Simulation summary

rhombohedral Sb10S3 (R-3m)
functional: r²SCAN+D4
ρ_calc: 5.91 g cm⁻³
Fermi-level density of states: 0.08 per eV per atom

tetragonal Ba2Pd6As5 (I4/mmm)
functional: r²SCAN
ρ_calc: 7.77 g cm⁻³
formation energy with respect to competing phases: 55 meV/atom
atomization energy per atom: 4.01 eV atom⁻¹
Fermi-level density of states: 0.59 per eV per atom

Zr5Os3C (P4/mmm)
functional: r²SCAN
ρ_calc: 11.10 g cm⁻³
formation energy with respect to competing phases: 42 meV/atom
atomization energy per atom: 7.34 eV atom⁻¹
Fermi-level density of states: 0.48 per eV per atom

rhombohedral ZnIn2SnO6 (R3)
functional: r²SCAN+rVV10
ρ_calc: 7.10 g cm⁻³
formation energy with respect to competing phases: 32 meV/atom
atomization energy per atom: 4.60 eV atom⁻¹

tetragonal BaCu6As2 (P4/mmm)
functional: r²SCAN
ρ_calc: 7.273 g cm⁻³
average nearest-neighbor distance: 2.552 angstrom
lattice constant a: 4.177 angstrom
cell length c: 8.748 angstrom
average Ba-site bond length (16 nearest neighbors): 3.550 angstrom

BaTi4O9 (Pmmn)
functional: r²SCAN
ρ_calc: 4.50 g cm⁻³
formation energy with respect to competing phases: 9 meV/atom
atomization energy per atom: 6.68 eV atom⁻¹
measured: density 4.55 g/cm³ (orthorhombic)

monoclinic Zn2HfGeO6 (P21/c)
functional: r²SCAN+rVV10
ρ_calc: 6.61 g cm⁻³
formation energy with respect to competing phases: 59 meV/atom
atomization energy per atom: 5.49 eV atom⁻¹

monoclinic Rh6PdCu (C2/m), ordered C2/m structure with 83% unlike-atom pairs
functional: r²SCAN
ρ_calc: 11.99 g cm⁻³
average nearest-neighbor distance: 2.647 angstrom
lattice constant a: 8.481 angstrom
lattice parameter b: 11.38 angstrom
cell length c: 7.579 angstrom
lattice parameter β (conventional cell): 116.6 degrees

ilmenite-type MnGeO3 (R-3)
functional: r²SCAN
ρ_calc: 5.60 g cm⁻³
formation energy with respect to competing phases: -11 meV/atom
atomization energy per atom: 5.02 eV atom⁻¹
measured: MnGeO3 (orthopyroxene, Pbca): density 4.777 g/cm³ (calculated from lattice constants, X-ray diffraction)

monoclinic AgGa11O12F12 (C2)
functional: r²SCAN
ρ_calc: 5.49 g cm⁻³
formation energy with respect to competing phases: 41 meV/atom
atomization energy per atom: 4.42 eV atom⁻¹

trigonal Mg2Si3(BF4)4F12 (P3)
functional: r²SCAN
ρ_calc: 2.28 g cm⁻³
formation energy with respect to competing phases: 10 meV/atom
atomization energy per atom: 5.12 eV atom⁻¹

amorphous As25Sb14Se61
functional: r²SCAN+rVV10
remark: a learned potential made the glass
density d: 4.67 g cm⁻³

monoclinic ordered Cd0.5Zn0.5SnSb2 (P21)
functional: r²SCAN+rVV10
ρ_calc: 6.61 g cm⁻³
formation energy with respect to competing phases: 114 meV/atom
atomization energy per atom: 2.59 eV atom⁻¹
Fermi-level density of states: 0.21 per eV per atom

Hg2BeTe3 (Cc)
functional: r²SCAN+rVV10
ρ_calc: 7.33 g cm⁻³
formation energy with respect to competing phases: 17 meV/atom
atomization energy per atom: 2.37 eV atom⁻¹

Ti3VCo2 (P4/mmm)
functional: r²SCAN
ρ_calc: 6.18 g cm⁻³

Pb2MgTeO6 (R-3)
functional: r²SCAN+rVV10
ρ_calc: 8.73 g cm⁻³
formation energy with respect to competing phases: -16 meV/atom
atomization energy per atom: 4.44 eV atom⁻¹

Hf2Zr2RuRh3 (Amm2), 1 + 1 superlattice
functional: r²SCAN
ρ_calc: 11.15 g cm⁻³
average nearest-neighbor distance: 2.703 angstrom
lattice constant a: 4.438 angstrom
lattice parameter b: 3.248 angstrom
cell length c: 19.61 angstrom
mean separation ⟨d⟩ between zirconium and its 5 closest neighbors: 2.747 angstrom

orthorhombic LaHP2O7·3H2O (Aea2)
functional: r²SCAN+rVV10
ρ_calc: 2.93 g cm⁻³

amorphous In19Ge13Se68
functional: r²SCAN+rVV10
remark: a learned potential made the glass
density d: 4.86 g cm⁻³

monoclinic ordered BeSiAs1.5P0.5 (C2)
functional: r²SCAN
ρ_calc: 3.73 g cm⁻³
formation energy with respect to competing phases: 4 meV/atom
atomization energy per atom: 3.95 eV atom⁻¹

orthorhombic Mo2Ir3B5 (Imm2)
functional: r²SCAN
ρ_calc: 12.88 g cm⁻³
formation energy with respect to competing phases: -31 meV/atom
atomization energy per atom: 6.73 eV atom⁻¹
Fermi-level density of states: 0.31 per eV per atom

cubic Pb6SnO8 (Fm-3m)
functional: r²SCAN
ρ_calc: 9.115 g cm⁻³
average nearest-neighbor distance: 2.359 angstrom
lattice constant a: 10.28 angstrom
average Pb-site bond length (6 nearest neighbors): 2.596 angstrom

monoclinic CoNbO4 (C2/m)
functional: r²SCAN+U
ρ_calc: 5.08 g cm⁻³

cubic ordered Sn0.5Ge0.5 (F-43m)
functional: r²SCAN
ρ_calc: 5.519 g cm⁻³
average nearest-neighbor distance: 2.654 angstrom
mean separation ⟨d⟩ between germanium and its 4 closest neighbors: 2.654 angstrom
mean separation ⟨d⟩ between tin and its 4 closest neighbors: 2.654 angstrom

orthorhombic AlTaWO7 (Pnna)
functional: r²SCAN+rVV10
ρ_calc: 7.93 g cm⁻³
formation energy with respect to competing phases: 62 meV/atom
atomization energy per atom: 6.87 eV atom⁻¹

W37Al24B21Hf18 glass
functional: r²SCAN
remark: a learned potential made the glass
volumetric mass density: 12.095 g cm⁻³
mean number of nearest neighbours: 11.673
average bond length d_avg: 2.747 angstrom
formation energy relative to the pure elements: -0.040 eV atom⁻¹

trigonal YMgCl4 (P-3m1)
functional: r²SCAN+rVV10
ρ_calc: 2.98 g cm⁻³
formation energy with respect to competing phases: 36 meV/atom
atomization energy per atom: 4.20 eV atom⁻¹

amorphous Ta50Ti30Bi20 oxide
functional: r²SCAN+rVV10
remark: a learned potential made the glass
density d: 7.15 g cm⁻³

MnGa4 (Im-3m), +1% biaxial strain in the (001) plane
functional: r²SCAN
ρ_calc: 6.322 g cm⁻³
average nearest-neighbor distance: 2.424 angstrom
shortest Mn–neighbor distance in the first coordination shell: 2.424 angstrom
longest center-to-vertex distance in the Mn coordination polyhedron: 2.424 angstrom
out-of-plane strain ε⊥ for the (001) orientation: -0.604 %

orthorhombic TaTiCo (Ima2)
functional: r²SCAN
ρ_calc: 10.72 g cm⁻³
average nearest-neighbor distance: 2.530 angstrom
mean separation ⟨d⟩ between tantalum and its 15 closest neighbors: 2.943 angstrom
mean separation ⟨d⟩ between titanium and its 15 closest neighbors: 2.940 angstrom

AcTe2 (P4/nmm)
functional: r²SCAN+rVV10
ρ_calc: 7.74 g cm⁻³
atomization energy per atom: 4.60 eV atom⁻¹
Fermi-level density of states: 0.159 per eV per atom

Si25Te40Se35 glass
functional: r²SCAN+rVV10
remark: a learned potential made the glass
density d: 4.16 g cm⁻³